{"formula": "orthorhombic Au4Y3Si4", "sg": "Immm", "xc": "r2SCAN", "absorption of a small sphere in water (400 to 700 nm) [μm²/μm³]": 16, "absorption of a small sphere in water (700 to 1350 nm) [μm²/μm³]": 8.0}